Simulation summary

## wurtzite CdS (space group P63mc)
PBEsol results
lowest zone-center optical phonon frequency (negative if imaginary): 43.96 cm⁻¹

## Cs2 Ge1 H6 Si1 (space group Pm, no. 6)
PBEsol results
lowest zone-center optical phonon frequency (negative if imaginary): 34.48 cm⁻¹
mean clamped-ion dielectric constant: 3.753
n∞ (orientational average): 1.937

## lanthanum copper mercury silicide LaCu2HgSi (space group I4mm, no. 107)
PBEsol results
lowest zone-center optical phonon frequency (negative if imaginary): 32.68 cm⁻¹

## LaCr2Si2C (space group P4/mmm), -1% uniaxial strain along [001]
r2SCAN results
lowest zone-center optical phonon frequency (negative if imaginary): 162.2 cm⁻¹

## uranium copper antimonide UCuSb (space group P6_3/mmc, no. 194)
r2SCAN results
remark: doubtful: this method may have relaxed the cell to another structure than the given one
lowest zone-center optical phonon frequency (negative if imaginary): 89.34 cm⁻¹

## tin cadmium sulfide SnCdS2 (space group R-3m, no. 166)
r2SCAN results
lowest zone-center optical phonon frequency (negative if imaginary): 48.36 cm⁻¹

## Al1 Ga1 S2 Se1 (space group Cm, no. 8), +1% (100) biaxial strain, out-of-plane dimension fixed
LDA results
lowest zone-center optical phonon frequency (negative if imaginary): 87.87 cm⁻¹

## Bi2Br4ICl (space group Cm)
r2SCAN+D3(BJ) results
lowest zone-center optical phonon frequency (negative if imaginary): 36.27 cm⁻¹

## chalcopyrite zinc germanium phosphide (space group I-42d, no. 122), +0.5% biaxial strain parallel to (110)
SevenNet-0 (machine-learned potential) results
lowest zone-center optical phonon frequency (negative if imaginary): 89.05 cm⁻¹

## zinc scandium aluminum oxide Zn2ScAl3O8 (space group R-3m, no. 166), fixed Zn2ScGa3O8 cell
PBEsol results
lowest zone-center optical phonon frequency (negative if imaginary): 152.4 cm⁻¹

## Ge2 Pb1 Te3 (space group Cm, no. 8)
rev-vdW-DF2 results
lowest zone-center optical phonon frequency (negative if imaginary): 46.42 cm⁻¹

## intermetallic Ti4PtZn (space group P4/mmm, no. 123)
PET-OMat-S (machine-learned potential) results
lowest zone-center optical phonon frequency (negative if imaginary): 95.21 cm⁻¹

## As1 Ce1 O1 Ru1 (space group P4/nmm, no. 129)
PBEsol results
lowest zone-center optical phonon frequency (negative if imaginary): 75.25 cm⁻¹

## strontium calcium ruthenium oxide Sr2CaRuO6 (space group I4/m, no. 87)
SevenNet-0 (machine-learned potential) results
lowest zone-center optical phonon frequency (negative if imaginary): -79.72 cm⁻¹

## Ag2 Cd1 S3 Se1 Si1 (space group Cm, no. 8)
MACE-MPA-0 (machine-learned potential) results
lowest zone-center optical phonon frequency (negative if imaginary): 33.19 cm⁻¹

## ZnTeO4 (space group P2/c), at 4 GPa
r2SCAN results
lowest zone-center optical phonon frequency (negative if imaginary): 127.3 cm⁻¹

## Pb1 S1 Se1 Sr1 (space group P4/mmm, no. 123)
PET-OMat-S (machine-learned potential) results
lowest zone-center optical phonon frequency (negative if imaginary): -55.04 cm⁻¹

## HgMoO4 (space group C2/c)
r2SCAN+D3(BJ)-ATM results
lowest zone-center optical phonon frequency (negative if imaginary): 62.88 cm⁻¹
mean clamped-ion dielectric constant: 5.005
n∞ (orientational average): 2.237

## intermetallic SrZn2InGa (space group I4mm, no. 107)
PBEsol results
lowest zone-center optical phonon frequency (negative if imaginary): 41.62 cm⁻¹
basal-plane resistivity due to electron-phonon scattering at 300 K: 19.46 μΩ-cm
c-axis resistivity due to electron-phonon scattering at 300 K: 14.72 μΩ-cm
λ: 0.507
mean free path of electrons at 300 K: 8.196 nm

## F2 K3 N4 Rb1 (space group Cm, no. 8)
r2SCAN results
lowest zone-center optical phonon frequency (negative if imaginary): 75.28 cm⁻¹

## zinc indium zirconium nitride ZnIn2ZrN4 (space group I-4, no. 82)
r2SCAN+D3(BJ) results
lowest zone-center optical phonon frequency (negative if imaginary): 131.7 cm⁻¹
mean clamped-ion dielectric constant: 6.606
n∞ (orientational average): 2.570

## Ga1 In3 P2 Sb2 (space group Cm, no. 8)
PET-MAD-S 1.6+D3(BJ) (machine-learned potential) results
lowest zone-center optical phonon frequency (negative if imaginary): 39.35 cm⁻¹

## TiNH (space group F-43m)
r2SCAN results
remark: doubtful: the cell's symmetry or starting geometry may have kept it from a lower structure
lowest zone-center optical phonon frequency (negative if imaginary): -69.42 cm⁻¹

## S3 Ta1 Te1 W1 (space group P3m1, no. 156), +2% uniaxial deformation along [1-100]
r2SCAN+D3(BJ) results
lowest zone-center optical phonon frequency (negative if imaginary): 22.62 cm⁻¹